Simulation summary

orthorhombic Ta5B6 (010) deposited on cubic Pd3Sn (100) / r2SCAN+rVV10 / shortest distance across 1.97 Å
I4/mcm Ta5Ge3(101) on Cm ScAl3N4(010) [wurtzite (11-20)] / r2SCAN+rVV10 / shortest distance across 2.03 Å / interface dipole 1.24 eV
monoclinic Ir4Si5 (001) deposited on cubic GaAs (100) / r2SCAN+rVV10 / shortest distance across 2.42 Å
cubic ZrO2 (111) deposited on cubic SiC2N4 (111) / r2SCAN+rVV10 / shortest distance across 1.63 Å